First-principles data

Experimentally, the interface of GaAs with Al0.5Ga0.5As has a valence band offset of 0.21 eV (in size, optical). According to HSE06+SOC, the GaAs/Ga0.5Al0.5As interface, strained to GaAs (110) has a conduction-band offset (Ga0.5Al0.5As minus GaAs) of 0.353 eV, a valence-band offset (GaAs minus Ga0.5Al0.5As) of 0.285 eV, a calculated Eg(GaAs) of 1.304 eV and a calculated Eg(Al0.5Ga0.5As) of 1.943 eV. At the HSE06+SOC level, the Al0.625In0.375P/Al0.9375Ga0.0625As0.625P0.375 interface, strained to In0.125Ga0.875P (001) shows a conduction-band offset (Al0.9375Ga0.0625As0.625P0.375 minus Al0.625In0.375P) of -0.039 eV, a valence-band offset (Al0.625In0.375P minus Al0.9375Ga0.0625As0.625P0.375) of -0.137 eV, a calculated Eg(In0.375Al0.625P) of 2.041 eV and a calculated Eg(Al0.9375Ga0.0625As0.625P0.375) of 1.866 eV.